We ran r²SCAN+rVV10 on PoTe in Fm-3m, cubic and found that its net moment is 0.00 μB per formula unit.

When ScMoO4 in I41/a is calculated with r2SCAN, the net moment is 0.00 μB per formula unit.

We ran r2SCAN on Ti<sub>6</sub>C<sub>5</sub> in C2/m, monoclinic and found that its net moment is 0.00 μB per formula unit.

When TiNb<sub>4</sub>C<sub>4</sub> in I4/m, tetragonal is calculated with PBEsol, the net moment is 0.00 μB per formula unit.

When ScFeAl<sub>2</sub> in P4/mmm, tetragonal is calculated with LDA, the net moment is 0.06 μB per formula unit.

When AsTeI in R3m is calculated with HSE06+D3, the net moment is 0.00 μB per formula unit.

We ran r2SCAN on LiMn<sub>2</sub>H<sub>4</sub> in Fd-3m, cubic and found that its net moment is 5.33 μB per formula unit.

We ran r2SCAN on AsF<sub>3</sub> in Pna2<sub>1</sub>, orthorhombic and found that its net moment is 0.00 μB per formula unit.

When CaCo<sub>4</sub>O<sub>5</sub> in C2/c, monoclinic is calculated with r²SCAN+U, the net moment is 0.00 μB per formula unit.

We ran r²SCAN+rVV10 on Cs<sub>2</sub>SrCaTh<sub>2</sub>Cl<sub>14</sub> in Cmcm, orthorhombic and found that its net moment is 0.00 μB per formula unit.

When SrVS<sub>3</sub> in P6<sub>3</sub>/mmc, hexagonal is calculated with r²SCAN+rVV10 (remark: another spin order may be lower), the net moment is 1.00 μB per formula unit.

When ZnTcO<sub>3</sub> in Pca2<sub>1</sub>, orthorhombic is calculated with r2SCAN, the net moment is 0.00 μB per formula unit.

When LuInO<sub>3</sub> in P6<sub>3</sub>cm, hexagonal is calculated with HSE06, the net moment is 0.00 μB per formula unit.

We ran r2SCAN on CaBiSe<sub>2</sub>Br in C2/m, monoclinic and found that its net moment is 0.00 μB per formula unit.

We ran PBE on cubic Laves phase NaPt<sub>2</sub> and found that its net moment is 0.00 μB per formula unit.

When Mg3(PO4)2 in R-3m is calculated with r2SCAN, the net moment is 0.00 μB per formula unit.

When Heusler MnNi<sub>2</sub>Sn is calculated with PBE, the net moment is 4.08 μB per formula unit.

When PtCuBe<sub>2</sub> in Fm-3m, cubic is calculated with LDA, the net moment is 0.00 μB per formula unit.

When FeGa<sub>2</sub>Al in P4<sub>2</sub>nm, tetragonal is calculated with r2SCAN, the net moment is 0.00 μB per formula unit.

When Ni<sub>9</sub>CdIn<sub>2</sub> in P-3m1, trigonal is calculated with LDA (remark: another spin order may be lower), the net moment is 2.54 μB per formula unit.

When AgCu<sub>3</sub>Ni<sub>4</sub>O<sub>12</sub> in Im-3, cubic is calculated with r²SCAN+U, the net moment is 2.0 μB per formula unit.

When YCuNiS4 in P-1 is calculated with r²SCAN+rVV10 (remark: the magnetic order is undecided), the net moment is 0.00 μB per formula unit.

We ran r²SCAN+rVV10 on RbSc2NTe2 in P4/mmm and found that its net moment is 0.00 μB per formula unit.

When NbSbO<sub>5</sub> in P2<sub>1</sub>/c, monoclinic is calculated with HSE06, the net moment is 0.00 μB per formula unit.

We ran r2SCAN on NiCu in Pnma and found that its net moment is 0.5 μB per formula unit.

We ran r2SCAN on Nd<sub>2</sub>Mg<sub>3</sub>O<sub>2</sub>Br<sub>8</sub> in P-3m1, trigonal (remark: 4f moments left out) and found that its net moment is 0.00 μB per formula unit.

When SrFeB in P4/nmm, tetragonal is calculated with optB88-vdW (remark: other calculations of this phase find no net moment), the net moment is 0.74 μB per formula unit.

We ran v2-sregTM on SmAgPb in P6<sub>3</sub>mc, hexagonal (remark: other calculations of this phase find no net moment) and found that its net moment is 5.68 μB per formula unit.

We ran r²SCAN+rVV10 on Cs<sub>2</sub>Pt<sub>3</sub>In<sub>4</sub>Sb in R-3m, rhombohedral and found that its net moment is 0.00 μB per formula unit.

When YCo<sub>6</sub> in Pnnm, orthorhombic is calculated with r2SCAN, the net moment is 10.09 μB per formula unit.

When K3NbS4 in I-43m is calculated with r2SCAN, the net moment is 0.00 μB per formula unit.

When Ca<sub>2</sub>ZrFeO<sub>6</sub> in Fm-3m, cubic is calculated with r2SCAN (remark: another spin order may be lower), the net moment is 4.0 μB per formula unit.